Computed values

DFT (r2SCAN) predicts that YSbO₄ (space group P1̄) has a unit cell volume of 300.0 Å³, a number of formula units Z of 4 and a volume per atom of 12.50 Å³.

hybrid DFT (HSE06) predicts that Ba4SnS5 (space group I4/mmm) has a unit cell volume (Z = 2) of 627.8 Å³.

r2SCAN+rVV10 gives BaIn2O4 (space group Pnma) a unit cell volume of 394.2 Å³ and a number of atoms in the cell of 28.

DFT (PBE) predicts that cubic GeTe (space group Fm-3m) has a unit cell volume (8 atoms) of 219.2 Å³ and a volume per atom of 27.40 Å³.

DFT (r2SCAN) gives Au₂PdHf (space group I4/mmm) a unit cell volume (8 atoms) of 137.7 Å³.

DFT (r2SCAN) gives Li3Cu3Ta2S8 (space group I222) a unit cell volume of 703.7 Å³ and a number of formula units Z of 2.

revTPSS predicts that Ir₈NbTa (space group Amm2) has a unit cell volume of 290.2 Å³ and a number of formula units Z of 2.

DFT-LDA predicts that chalcopyrite copper aluminum disulfide has a unit cell volume (16 atoms) of 281.5 Å³ and a volume per atom of 17.59 Å³.